* ZrSi2-type hafnium disilicide: PBEsol + spin-orbit coupling (1/ρ)(dρ/dT) at 300 K 0.40 % per K, ρ(77 K) 1.9 micro-ohm cm, ρ_wire (8 nm, 300 K, best of three axes) 31 micro-ohm cm, current-weighted electron mean free path at 300 K 14 nm, Drude scattering time τ at 300 K 20 fs, Wiedemann–Franz electronic thermal conductivity at 300 K 42 W m-1 K-1
* SrPtSi (P213): PBEsol + spin-orbit coupling (1/ρ)(dρ/dT) at 300 K 0.37 % per K, ρ(77 K) 4.7 micro-ohm cm, ρ_wire (8 nm, 300 K, best of three axes) 63 micro-ohm cm, current-weighted electron mean free path at 300 K 15 nm, Drude scattering time τ at 300 K 27 fs, Wiedemann–Franz electronic thermal conductivity at 300 K 25 W m-1 K-1